formula; space group; method; remark; E_form [eV atom⁻¹]; experiment
tetragonal BaO2; I4/mmm; DFT-HSE06; doubtful: it includes the strain energy of another functional's geometry; -1.91; formation enthalpy = -629.7 kJ/mol (298 K)
Re2Au4Al2Si; I4/mmm; DFT-r2SCAN; -; -0.18; -
Y3PdCu2; P4/mmm; DFT-r2SCAN; -; -0.44; -
FeNi2HgN; P4/mmm; DFT-r2SCAN; -; 0.00; -
NaAu3ZrTe4; Imm2; DFT-PBEsol; -; -0.37; -
Hg2Zn4S5Se; R3m; DFT-PBEsol; -; -0.57; -
HgMg4O5; I4/mmm; LAK; doubtful: it includes the strain energy of another functional's geometry; -2.27; -
CeCdV2O8; I-4m2; r2SCAN+U; -; -2.60; -
Mg6AgZn2; P-3m1; DFT-r2SCAN; -; -0.05; -
Y6BiAs4; Cmcm; r2SCAN+rVV10; -; -1.55; -
HfNiAuSi2; I-4m2; WC; doubtful: it includes the strain energy of another functional's geometry; -0.47; -
HfCuSiP; P4/nmm; DFT-r2SCAN; -; -0.71; -
TaRhZn2; P4mm; DFT-r2SCAN; -; -0.29; -
In2V2Te5; P63/mmc; r2SCAN+rVV10; -; -0.35; -
MoRu2Si; P4/mmm; r2SCAN+rVV10; doubtful: it includes the strain energy of another functional's geometry; -0.37; -
Cs2PdSeS; Imm2; r2SCAN+rVV10; -; -1.08; -